Calculated properties

hexagonal CaCuZn4 (P-6m2, #187), element: Zn / r²SCAN, harmonic / ratio of the lowest phonon gap's upper edge to its lower (1 if there is no gap) by r2SCAN 1 / zero-point energy by r2SCAN 26.0 meV per atom / vibrational entropy at 298 K by r2SCAN 223.2 J/(mol K) / mean frequency of Zn's vibrations by r2SCAN 136 cm⁻¹ / mean force constant of Zn by r2SCAN 81 N/m / root-mean-square displacement of Zn along one axis at 0 K by r2SCAN 0.0473 Å